{"compound": "NaGe2VO6", "space_group": "C2/c", "method": "r2SCAN+rVV10", "largest atomic moment [μB]": 1.49, "magnetisation [T]": 0.00, "lead of parallel spins over the best other order [meV per magnetic atom]": -10}
{"compound": "CrMoBr2Cl4", "space_group": "Fdd2", "method": "r2SCAN+U+rVV10", "largest atomic moment [μB]": 2.81, "magnetisation [T]": 0.35, "lead of parallel spins over the best other order [meV per magnetic atom]": 5}
{"compound": "FeCo2Be", "space_group": "P4/mmm", "method": "r2SCAN meta-GGA", "largest atomic moment [μB]": 2.96, "magnetisation [T]": 0.00, "size of the spin polarisation at Fermi level [%]": 0.0, "lead of parallel spins over the best other order [meV per magnetic atom]": -7}
{"compound": "Ba2Gd2O5", "space_group": "R-3m", "method": "r2SCAN meta-GGA", "largest atomic moment [μB]": 6.85, "magnetisation [T]": 0.00, "lead of parallel spins over the best other order [meV per magnetic atom]": -3.6}